Ba2ZnSi3 (Fmmm) | r2SCAN meta-GGA | barium 5d density of states at the Fermi energy per eV per barium atom: 0.90 | zinc 3d density of states at the Fermi energy per eV per zinc atom: 0.011 | silicon 3p density of states at the Fermi energy per eV per silicon atom: 0.24
ilmenite-type MgGeO3 (R-3), -3% biaxial strain in the (10-10) plane | OFR2 | strain energy: 20.23 meV/atom | average in-plane normal stress (+ tensile, − compressive): -11.21 GPa
Sc5Tc3B4 (Pmmm) | r2SCAN meta-GGA | net spin moment: 0.00 Bohr magnetons per atom
Cu17O18 (P-1) | r2SCAN+U+rVV10 | density ρ: 6.21 g/cm3 | energy above the convex hull of competing phases: 36 meV/atom | total density of states (TDOS) at E_F: 0.07 per eV per atom